First-principles data

C₄H₂KN₃O (P2₁/c) by r2SCAN+rVV10 → C_V,m at 50 K 41 J/(mol K), C_V,m at 100 K 79 J/(mol K), C_V,m at 200 K 122 J/(mol K), C_V,m at 298 K 151 J/(mol K), C_V,m at 600 K 201 J/(mol K), C_V,m at 1000 K 232 J/(mol K)
Y3Fe2 (P4/mbm) by r2SCAN meta-GGA → energy above the convex hull 162 meV/atom, E_coh 4.18 eV atom⁻¹, DOS at E_F 1.04 per eV per atom, bare Sommerfeld coefficient 12.30 mJ/(mol K²), mass density 5.24 g cm⁻³